Computed values

1. RbSnVBr₆ [P312, no. 149]: r2SCAN+U+rVV10 shifted to the HSE06 gap theoretical excess of the optical onset over the energy gap 0.02 eV, E_onset (direct absorption, α = 10/μm) 1.22 eV, α_dir(589 nm) 0.00 per μm, ideal solar cell efficiency for a 0.5 μm thick absorber with direct absorption only 15.8 %
2. K₄ThO₄ [C2/m, no. 12]: r2SCAN shifted to the HSE06 gap theoretical excess of the optical onset over the energy gap 0.20 eV, E_onset (direct absorption, α = 10/μm) 4.43 eV, α_dir(589 nm) 0.00 per μm, ideal solar cell efficiency for a 0.5 μm thick absorber with direct absorption only 6.3 %
3. trigonal In₂S₃: r2SCAN+rVV10 shifted to the HSE06 gap theoretical excess of the optical onset over the energy gap 0.58 eV, E_onset (direct absorption, α = 10/μm) 3.29 eV, α_dir(589 nm) 2.4 per μm, ideal solar cell efficiency for a 0.5 μm thick absorber with direct absorption only 14.4 %
4. Zn₇O₂(AsO₆)(AsO₄) [Imma, no. 74]: r2SCAN shifted to the HSE06 gap theoretical excess of the optical onset over the energy gap 1.41 eV, E_onset (direct absorption, α = 10/μm) 4.96 eV, α_dir(589 nm) 0.00 per μm, ideal solar cell efficiency for a 0.5 μm thick absorber with direct absorption only 0.2 %
5. CsPrZnTe₃ [Cmcm, no. 63]: r2SCAN+rVV10 shifted to the HSE06 gap (remark: 4f levels left out) theoretical excess of the optical onset over the energy gap 0.18 eV, E_onset (direct absorption, α = 10/μm) 2.67 eV, α_dir(589 nm) 0.048 per μm, ideal solar cell efficiency for a 0.5 μm thick absorber with direct absorption only 17.0 %
6. C₈H₁₆N₄S₂ [P1̄, no. 2]: r2SCAN+rVV10 shifted to the HSE06 gap theoretical excess of the optical onset over the energy gap 0.14 eV, E_onset (direct absorption, α = 10/μm) 3.89 eV, α_dir(589 nm) 0.00 per μm, ideal solar cell efficiency for a 0.5 μm thick absorber with direct absorption only 6.9 %
7. Ga₂SeS₂ [Cc, no. 9]: r2SCAN shifted to the HSE06 gap theoretical excess of the optical onset over the energy gap 0.15 eV, E_onset (direct absorption, α = 10/μm) 3.60 eV, α_dir(589 nm) 0.00 per μm, ideal solar cell efficiency for a 0.5 μm thick absorber with direct absorption only 13.7 %
8. BaAgF6 [P-1]: r2SCAN shifted to the HSE06 gap theoretical excess of the optical onset over the energy gap 0.07 eV, E_onset (direct absorption, α = 10/μm) 2.60 eV, α_dir(589 nm) 0.00 per μm, ideal solar cell efficiency for a 0.5 μm thick absorber with direct absorption only 9.7 %
9. Tl₂Bi₂SnO₆ [P3̄, no. 147]: r2SCAN+rVV10 shifted to the HSE06 gap theoretical excess of the optical onset over the energy gap 0.89 eV, E_onset (direct absorption, α = 10/μm) 3.84 eV, α_dir(589 nm) 0.00 per μm, ideal solar cell efficiency for a 0.5 μm thick absorber with direct absorption only 2.0 %
10. Rb₂RuTe₃O₁₂ [R3̄m, no. 166]: r2SCAN shifted to the HSE06 gap theoretical excess of the optical onset over the energy gap 0.05 eV, E_onset (direct absorption, α = 10/μm) 2.97 eV, α_dir(589 nm) 0.00 per μm, ideal solar cell efficiency for a 0.5 μm thick absorber with direct absorption only 10.5 %
11. Tl2Sr2US6 [C2/m]: r2SCAN+rVV10 shifted to the HSE06 gap theoretical excess of the optical onset over the energy gap 0.44 eV, E_onset (direct absorption, α = 10/μm) 2.90 eV, α_dir(589 nm) 0.00 per μm, ideal solar cell efficiency for a 0.5 μm thick absorber with direct absorption only 8.7 %
12. RbLuNiS₃ [P2₁/m, no. 11]: r2SCAN+rVV10 shifted to the HSE06 gap theoretical excess of the optical onset over the energy gap 0.20 eV, E_onset (direct absorption, α = 10/μm) 1.88 eV, ideal solar cell efficiency for a 0.5 μm thick absorber with direct absorption only 22.5 %
13. Zr2Ni2AlBi [I-42d]: r2SCAN shifted to the HSE06 gap theoretical excess of the optical onset over the energy gap 0.13 eV, E_onset (direct absorption, α = 10/μm) 1.29 eV, α_dir(589 nm) 47 per μm, ideal solar cell efficiency for a 0.5 μm thick absorber with direct absorption only 20.1 %
14. KScPuBr₆ [P3̄1c, no. 163]: r2SCAN+rVV10 shifted to the HSE06 gap theoretical excess of the optical onset over the energy gap 0.02 eV, E_onset (direct absorption, α = 10/μm) 1.04 eV, α_dir(589 nm) 0.00 per μm, ideal solar cell efficiency for a 0.5 μm thick absorber with direct absorption only 22.7 %
15. Mg₂TiTa₂N₆ [C2/m, no. 12]: r2SCAN shifted to the HSE06 gap theoretical excess of the optical onset over the energy gap 0.95 eV, E_onset (direct absorption, α = 10/μm) 2.80 eV, α_dir(589 nm) 0.00 per μm, ideal solar cell efficiency for a 0.5 μm thick absorber with direct absorption only 6.4 %
16. Ba₂SiAs₂ [P2₁/c, no. 14]: r2SCAN+rVV10 shifted to the HSE06 gap theoretical excess of the optical onset over the energy gap 0.38 eV, E_onset (direct absorption, α = 10/μm) 1.81 eV, α_dir(589 nm) 20 per μm, ideal solar cell efficiency for a 0.5 μm thick absorber with direct absorption only 18.8 %
17. FrK₂CoO₂ [I4/mmm, no. 139]: r2SCAN shifted to the HSE06 gap theoretical excess of the optical onset over the energy gap 0.00 eV, E_onset (direct absorption, α = 10/μm) 3.71 eV, α_dir(589 nm) 0.00 per μm, ideal solar cell efficiency for a 0.5 μm thick absorber with direct absorption only 12.5 %
18. Cs₂Pb₂Cl₅F [Amm2, no. 38]: r2SCAN shifted to the HSE06 gap with spin–orbit coupling theoretical excess of the optical onset over the energy gap 0.08 eV, E_onset (direct absorption, α = 10/μm) 3.41 eV, α_dir(589 nm) 0.00 per μm, ideal solar cell efficiency for a 0.5 μm thick absorber with direct absorption only 16.8 %
19. NaYPuBr6 [P-31c]: r2SCAN+rVV10 shifted to the HSE06 gap theoretical excess of the optical onset over the energy gap 0.07 eV, E_onset (direct absorption, α = 10/μm) 1.65 eV, α_dir(589 nm) 6.7 per μm, ideal solar cell efficiency for a 0.5 μm thick absorber with direct absorption only 30.0 %
20. PuSnBr₆ [C2/m, no. 12]: r2SCAN+rVV10 shifted to the HSE06 gap theoretical excess of the optical onset over the energy gap 0.10 eV, E_onset (direct absorption, α = 10/μm) 0.62 eV, α_dir(589 nm) 6.1 per μm, ideal solar cell efficiency for a 0.5 μm thick absorber with direct absorption only 13.9 %
21. C₂₂H₁₀N₈PtS₈ [P1̄, no. 2]: r2SCAN+rVV10 shifted to the HSE06 gap theoretical excess of the optical onset over the energy gap 0.01 eV, E_onset (direct absorption, α = 10/μm) 0.89 eV, ideal solar cell efficiency for a 0.5 μm thick absorber with direct absorption only 14.6 %
22. AgTe₂F₁₁ [Ima2, no. 46]: r2SCAN shifted to the HSE06 gap theoretical excess of the optical onset over the energy gap 0.28 eV, E_onset (direct absorption, α = 10/μm) 5.63 eV, α_dir(589 nm) 0.00 per μm, ideal solar cell efficiency for a 0.5 μm thick absorber with direct absorption only 3.4 %
23. Ag₂PdGaF₆ [P1̄, no. 2]: r2SCAN shifted to the HSE06 gap theoretical excess of the optical onset over the energy gap 0.30 eV, E_onset (direct absorption, α = 10/μm) 3.18 eV, α_dir(589 nm) 0.00 per μm, ideal solar cell efficiency for a 0.5 μm thick absorber with direct absorption only 10.9 %
24. RbKSn2Sb2 [P3m1]: r2SCAN+rVV10 shifted to the HSE06 gap theoretical excess of the optical onset over the energy gap 0.46 eV, E_onset (direct absorption, α = 10/μm) 1.97 eV, α_dir(589 nm) 21 per μm, ideal solar cell efficiency for a 0.5 μm thick absorber with direct absorption only 18.5 %
25. Sn2TeBr2 [R-3m]: r2SCAN+rVV10 shifted to the HSE06 gap theoretical excess of the optical onset over the energy gap 0.37 eV, E_onset (direct absorption, α = 10/μm) 2.27 eV, α_dir(589 nm) 4.8 per μm, ideal solar cell efficiency for a 0.5 μm thick absorber with direct absorption only 21.9 %
26. BaSrCa₂Te₄ [P2/m, no. 10]: r2SCAN+rVV10 shifted to the HSE06 gap theoretical excess of the optical onset over the energy gap 0.80 eV, E_onset (direct absorption, α = 10/μm) 3.18 eV, α_dir(589 nm) 0.00 per μm, ideal solar cell efficiency for a 0.5 μm thick absorber with direct absorption only 4.2 %
27. MgZrSe₂ [P6₃/mmc, no. 194]: r2SCAN shifted to the HSE06 gap theoretical excess of the optical onset over the energy gap 0.68 eV, E_onset (direct absorption, α = 10/μm) 1.54 eV, α_dir(589 nm) 46 per μm, ideal solar cell efficiency for a 0.5 μm thick absorber with direct absorption only 12.3 %
28. YScCF₂ [P3m1, no. 156]: r2SCAN shifted to the HSE06 gap theoretical excess of the optical onset over the energy gap 0.35 eV, E_onset (direct absorption, α = 10/μm) 2.43 eV, α_dir(589 nm) 0.00 per μm, ideal solar cell efficiency for a 0.5 μm thick absorber with direct absorption only 13.1 %
29. HgRu₂O₆ [P3̄1m, no. 162]: r2SCAN shifted to the HSE06 gap theoretical excess of the optical onset over the energy gap 0.25 eV, E_onset (direct absorption, α = 10/μm) 1.96 eV, α_dir(589 nm) 16 per μm, ideal solar cell efficiency for a 0.5 μm thick absorber with direct absorption only 24.1 %
30. BeSnAsP [Cc, no. 9]: r2SCAN shifted to the HSE06 gap theoretical excess of the optical onset over the energy gap 0.73 eV, E_onset (direct absorption, α = 10/μm) 2.58 eV, α_dir(589 nm) 0.75 per μm, ideal solar cell efficiency for a 0.5 μm thick absorber with direct absorption only 12.2 %
31. AgVP₂Se₆ [P1, no. 1]: r2SCAN+rVV10 shifted to the HSE06 gap theoretical excess of the optical onset over the energy gap 0.04 eV, E_onset (direct absorption, α = 10/μm) 2.83 eV, α_dir(589 nm) 4.5 per μm, ideal solar cell efficiency for a 0.5 μm thick absorber with direct absorption only 29.7 %
32. BaPr₂ZnS₅ [I4/mcm, no. 140]: r2SCAN shifted to the HSE06 gap (remark: 4f levels left out) theoretical excess of the optical onset over the energy gap 1.02 eV, E_onset (direct absorption, α = 10/μm) 3.45 eV, α_dir(589 nm) 0.00 per μm, ideal solar cell efficiency for a 0.5 μm thick absorber with direct absorption only 5.0 %